Simulation summary

HSE06+BSE run on monoclinic strontium aluminum niobate (C2/m, no. 12) finished: binding energy of the lowest direct exciton = 0.760 eV, refractive index at 589 nm with excitons = 2.199
HSE06+BSE run on β-silicon nitride, -1% uniaxial strain along [0001] finished: binding energy of the lowest direct exciton = 0.491 eV, refractive index at 589 nm with excitons = 2.087 [experimental value: Si3N4 (β, P63/m): refractive index 2.05 (at 589 nm, least principal value, depends strongly on additives or impurities); unstrained Si3N4 (γ (spinel type), Fd-3m): exciton binding energy 0.6 eV]